Fm-3m ScS(100)/Cmce BaB2Se6(001) was studied in r2SCAN+rVV10 with HSE06 band edges (remark: this method failed a lab check: a barrier's change between two metals on one substrate), where its Φ_Bn equals 1.04 eV and its Φ_Bp equals 1.55 eV.
Within r2SCAN meta-GGA, monoclinic Mn2Pd3Cu2 in C2/m, No. 12 is found to have a largest local spin moment inside an integration sphere of 4.07 Bohr magnetons.
Sc on Hf's site next to Sc on Hf's site in monoclinic HfO2 in P21/c was studied in r2SCAN meta-GGA, where its metastable trap level E_t − E_v (0/1-) equals 0.52 eV and its metastable trap level E_t − E_v (1-/2-) equals 0.31 eV.
triclinic C17H13BF2N2O in P-1, No. 2 was studied in r2SCAN+rVV10, where its shortest C–H bond length equals 1.08 Å, its shortest C–N bond length equals 1.30 Å, its shortest C–O bond length equals 1.32 Å, its shortest C–C bond length equals 1.37 Å and its shortest B–F bond length equals 1.39 Å.
Within DFT (PBEsol), orthorhombic ScNb5 in Cmmm, No. 65 (remark: without LO-TO splitting) is found to have an ω_max(Γ) of 229 1/cm.
Within MEAM (force field), tetragonal MnCo in P4/mmm, No. 123 (remark: not the ground state) is found to have a volume of 11.4 Å³/atom.
Within r2SCAN meta-GGA, tetragonal WRh2Al in P4/mmm, No. 123 is found to have a volume of 13.9 Å³/atom.
Rb3SbTe4 in I-43m was studied in HSE06 hybrid DFT, where its calculated VBM–CBM gap equals 1.26 eV.